Simulation summary

magnesium cadmium selenide MgCd$_{4}$Se$_{5}$ (I$\bar{4}$, tetragonal), neodymium at the cadmium position, in the growth that favours it most
functional: r2SCAN+rVV10 with HSE06 band edges
charge-state +1 formation energy (E$_{F}$ at the VB maximum): -0.30 eV
charge-state 0 formation energy (E$_{F}$ at the VB maximum): 1.62 eV

potassium magnesium hydride K$_{2}$MgH$_{4}$ (I4/mmm, tetragonal), zinc at the magnesium position, in equilibrium with the phases into which the crystal would decompose
functional: r2SCAN with HSE06 band edges
charge-state +2 formation energy (E$_{F}$ at the VB maximum): -1.57 eV
charge-state 0 formation energy (E$_{F}$ at the VB maximum): 1.47 eV
charge-state -1 formation energy (E$_{F}$ at the VB maximum): 6.09 eV
charge-state -2 formation energy (E$_{F}$ at the VB maximum): 10.70 eV

HfSnSi$_{2}$O$_{7}$ (C2, monoclinic), aluminum at the silicon position, in the growth that favours it most
functional: r2SCAN with HSE06 band edges
charge-state +1 formation energy (E$_{F}$ at the VB maximum): -0.67 eV
charge-state -1 formation energy (E$_{F}$ at the VB maximum): 1.62 eV

CdAl$_{4}$Sb$_{4}$S (R3m, rhombohedral), iron at the aluminum position, site 3a at 0 0 0.39, in the growth that favours it most
functional: r2SCAN+rVV10 with HSE06 band edges
charge-state 0 formation energy (E$_{F}$ at the VB maximum): 1.74 eV
charge-state -1 formation energy (E$_{F}$ at the VB maximum): 2.32 eV
charge-state -2 formation energy (E$_{F}$ at the VB maximum): 3.98 eV

Sr2CaP2 (Ibam), interstitial H, in the growth that favours it most
functional: r2SCAN+rVV10 with HSE06 band edges
charge-state +1 formation energy (E$_{F}$ at the VB maximum): 0.37 eV
charge-state -1 formation energy (E$_{F}$ at the VB maximum): 2.09 eV

SrMgSbF (P4/nmm, tetragonal), strontium vacancy defect, in the growth that favours it most
functional: r2SCAN with HSE06 band edges
charge-state 0 formation energy (E$_{F}$ at the VB maximum): 3.18 eV
charge-state -1 formation energy (E$_{F}$ at the VB maximum): 3.21 eV
charge-state -2 formation energy (E$_{F}$ at the VB maximum): 3.34 eV

chalcopyrite Ga$_{2}$SbAs, carbon at the arsenic position, in the growth that favours it most
functional: r2SCAN+rVV10 with HSE06 band edges
charge-state 0 formation energy (E$_{F}$ at the VB maximum): 1.99 eV
charge-state -1 formation energy (E$_{F}$ at the VB maximum): 2.00 eV

AgAlP2S6 (Fdd2), N on S's site, site 16b at 0.02 0.24 0.5, in the growth that favours it most
functional: r2SCAN with HSE06 band edges
charge-state +1 formation energy (E$_{F}$ at the VB maximum): 1.93 eV
charge-state 0 formation energy (E$_{F}$ at the VB maximum): 2.26 eV
charge-state -1 formation energy (E$_{F}$ at the VB maximum): 3.03 eV

2H-carborundum, boron at the carbon position, in the growth that favours it most
functional: r2SCAN with HSE06 band edges
charge-state +2 formation energy (E$_{F}$ at the VB maximum): 2.75 eV
charge-state 0 formation energy (E$_{F}$ at the VB maximum): 2.08 eV
charge-state -1 formation energy (E$_{F}$ at the VB maximum): 2.90 eV

CdAlSbTe (R3m), Al on Cd's site, in the growth that favours it most
functional: r2SCAN+rVV10 with HSE06 band edges
charge-state +1 formation energy (E$_{F}$ at the VB maximum): -0.67 eV
charge-state 0 formation energy (E$_{F}$ at the VB maximum): 1.09 eV
charge-state -1 formation energy (E$_{F}$ at the VB maximum): 2.93 eV

Ba2MgB6O12 (R-3), interstitial O, in the growth that favours it most
functional: r2SCAN with HSE06 band edges
remark: further charges may be stable
charge-state +2 formation energy (E$_{F}$ at the VB maximum): 2.13 eV
charge-state +1 formation energy (E$_{F}$ at the VB maximum): 2.13 eV
charge-state 0 formation energy (E$_{F}$ at the VB maximum): 2.49 eV
charge-state -1 formation energy (E$_{F}$ at the VB maximum): 5.23 eV
charge-state -2 formation energy (E$_{F}$ at the VB maximum): 8.02 eV

parawollastonite (monocalcium silicate) (P2$_{1}$/c, monoclinic), nitrogen at the oxygen position, site 4e at 0.27 0.12 0.39, in the growth that favours it most
functional: r2SCAN with HSE06 band edges
charge-state +1 formation energy (E$_{F}$ at the VB maximum): 0.95 eV
charge-state 0 formation energy (E$_{F}$ at the VB maximum): 2.18 eV
charge-state -1 formation energy (E$_{F}$ at the VB maximum): 5.06 eV